Calculated properties

[PBEsol] MoPAs [Cmc2₁], (010) surface, t_film = 5.7 Å: computed band gap = 0.00 eV
[HSE06] ScCo₃Ca₆O₁₂ [C2]: computed band gap = 2.75 eV
[HSE06] CaBi2Ta2O9 [Cmc21]: computed band gap = 4.21 eV
[DD-r²SCANH] strontium hafnate [Cmcm], (010) plane strained biaxially by +1.5%: computed band gap = 6.61 eV [measured: unstrained SrHfO3 (cubic perovskite, Pm-3m): band gap = 6.1 eV]
[PBEsol] NbMgI₄ [R-3m], in the MgVI₄ lattice: computed band gap = 0.00 eV
[r²SCAN+U] Ba2YWO6 [C2/m]: computed band gap = 1.01 eV
[r²SCAN+rVV10] RbTl₂C₂O₆ [P-1]: computed band gap = 0.00 eV
[DD-r²SCANH+SOC] BiTiLaO₆ [P312], in the LaZrBiO₆ lattice: computed band gap = 3.61 eV
[HSE06] C₁₈H₃₆I₂₀N₄ [P-1]: computed band gap = 1.68 eV
[r²SCAN+rVV10] BaGa2Sb2O7 [R32]: computed band gap = 3.58 eV
[HSE03] MgCaSe₂ [C2/m]: computed band gap = 2.81 eV
[PBEsol] Co2PtAl3, (110) film, about 8 Å thick (on the ordered crystal's own axes): computed band gap = 0.00 eV
[RS-DDH] Mn₂PbCl₆ [P-31m], +2% strain applied along the [0001] axis (remark: doubtful: the step to a band edge, which was taken from another method's bands, may not hold here): computed band gap = 4.82 eV
[HSE06] Zn₄Sc₂YMg [R-3m], (10-10) surface, t_film = 4.1 Å: computed band gap = 0.00 eV
[r2SCAN] Y2RuGe [Amm2]: computed band gap = 0.00 eV
[HISS+SOC] Al₄NiAgRu₂ [P4mm]: computed band gap = 0.00 eV